| Crystal | Symmetry | Method | Result |
|---|---|---|---|
| SrCdTl2 | Fm-3m | r2SCAN | Cd–Tl nearest-neighbor distance 3.33 Å; Sr–Tl nearest-neighbor distance 3.33 Å |
| Ca₃Ag₂Zn₉ intermetallic | Immm | r2SCAN | NN Zn–Zn separation 2.57 Å; Ag–Zn nearest-neighbor distance 2.67 Å; Ca–Zn nearest-neighbor distance 3.06 Å |
| Ca2BiMnO6 | P21/m | r2SCAN+U | Mn–O nearest-neighbor distance 1.94 Å; Bi–O nearest-neighbor distance 2.06 Å; Ca–O nearest-neighbor distance 2.30 Å |
| Sr₃Ag₄Sn₄ intermetallic | Immm | r2SCAN | Ag–Sn nearest-neighbor distance 2.73 Å; Sr–Ag nearest-neighbor distance 3.48 Å; Sr–Sn nearest-neighbor distance 3.48 Å |
| FePt₃ intermetallic | Cmmm | r2SCAN | Fe–Pt nearest-neighbor distance 2.74 Å; NN Pt–Pt separation 2.74 Å |
| titanium platinum germanide (Ti₂Pt₉Ge) | P4/mmm | r2SCAN | Ti–Pt nearest-neighbor distance 2.74 Å; NN Pt–Pt separation 2.75 Å; Pt–Ge nearest-neighbor distance 2.77 Å |
| Y6Cu2In | Immm | r2SCAN | NN Cu–Cu separation 2.43 Å; Y–Cu nearest-neighbor distance 2.78 Å; Y–In nearest-neighbor distance 3.11 Å |
| Pt₄Cu₅ intermetallic | I4/mmm | r2SCAN | Pt–Cu nearest-neighbor distance 2.55 Å; NN Cu–Cu separation 2.58 Å |
| ScHfGe | P4/nmm | r2SCAN | Sc–Ge nearest-neighbor distance 2.83 Å; NN Hf–Hf separation 2.87 Å |
| Zn11InGa | C2/m | r2SCAN | NN Zn–Zn separation 2.54 Å; Zn–Ga nearest-neighbor distance 2.67 Å; Zn–In nearest-neighbor distance 2.96 Å |
| MgCo₂Ga intermetallic | P4/mmm | r2SCAN | Co–Ga nearest-neighbor distance 2.49 Å; Mg–Co nearest-neighbor distance 2.66 Å |
| Cs₂RuCl₂F₄ | Fmmm | r2SCAN | Ru–F nearest-neighbor distance 1.89 Å; Ru–Cl nearest-neighbor distance 2.34 Å; Cs–F nearest-neighbor distance 3.26 Å |
| nickel cobalt sulfide (Ni₂CoS₃) | P3m1 | r2SCAN | Ni–S nearest-neighbor distance 2.17 Å; Co–S nearest-neighbor distance 2.19 Å |
| plutonium iridium silicide (PuIr₆Si₄) | P6̄m2 | r2SCAN | Ir–Si nearest-neighbor distance 2.40 Å; Pu–Si nearest-neighbor distance 3.07 Å |
| BaMg₁₀Ag₂ intermetallic | Fmmm | r2SCAN | NN Ag–Ag separation 2.88 Å; Mg–Ag nearest-neighbor distance 2.88 Å; NN Mg–Mg separation 2.88 Å; Ba–Mg nearest-neighbor distance 3.66 Å |
| MoMnNi₆ intermetallic | P4/mmm | r2SCAN | Mo–Ni nearest-neighbor distance 2.51 Å; NN Ni–Ni separation 2.51 Å; Mn–Ni nearest-neighbor distance 2.53 Å |